{"formula": "SnS monolayer supported on Ag (110)", "xc": "r2SCAN+rVV10", "unrelaxed work of adhesion [J m-2]": 0.884, "interfacial separation d_int [Å]": 2.31, "contact work function [eV]": 4.18, "shift of the vacuum level caused by the 2D overlayer [eV]": -0.278}
{"formula": "antimonene monolayer supported on Os (0001)", "xc": "r2SCAN+rVV10", "unrelaxed work of adhesion [J m-2]": 1.800, "interfacial separation d_int [Å]": 2.465, "contact work function [eV]": 5.479, "shift of the vacuum level caused by the 2D overlayer [eV]": -1.006}
{"formula": "ZrNCl monolayer supported on Ru (0001)", "xc": "r2SCAN+rVV10", "unrelaxed work of adhesion [J m-2]": 0.560, "interfacial separation d_int [Å]": 2.65, "contact work function [eV]": 5.11, "shift of the vacuum level caused by the 2D overlayer [eV]": -0.457}
{"formula": "monolayer PtS2 on TiN(100)", "xc": "r2SCAN+rVV10", "unrelaxed work of adhesion [J m-2]": 1.36, "interfacial separation d_int [Å]": 2.57, "contact work function [eV]": 2.85, "shift of the vacuum level caused by the 2D overlayer [eV]": 2.07}
{"formula": "Bi2Te3 monolayer supported on W (110)", "xc": "r2SCAN+rVV10", "remark": "the sheet didn't stay whole", "unrelaxed work of adhesion [J m-2]": 4.15, "interfacial separation d_int [Å]": 2.15, "contact work function [eV]": 5.00, "shift of the vacuum level caused by the 2D overlayer [eV]": 0.00234}
{"formula": "monolayer GaTe on Ag(100)", "xc": "r2SCAN+rVV10", "unrelaxed work of adhesion [J m-2]": 0.594, "interfacial separation d_int [Å]": 2.73, "contact work function [eV]": 4.31}
{"formula": "WSi2N4 monolayer supported on Cu (110)", "xc": "r2SCAN+rVV10", "unrelaxed work of adhesion [J m-2]": 0.516, "interfacial separation d_int [Å]": 2.609, "contact work function [eV]": 4.512, "shift of the vacuum level caused by the 2D overlayer [eV]": -1.213}